Computed values

r2SCAN, intrinsic part, bands filled at 300 K run on monoclinic calcium diantimonide in C2/m, #12 finished: unconventional spin Hall conductivity (r²SCAN, spin polarisation along the spin flow) = 113 ħ/e S/cm, r2SCAN SHC = 23 ħ/e S/cm